Simulation summary

Q: What does PBEsol give for UIr (P2_1/c)?
A: The distance from uranium to the closest atom in its first coordination shell is 2.679 Å and the longest U bond length in the first coordination shell is 2.982 Å.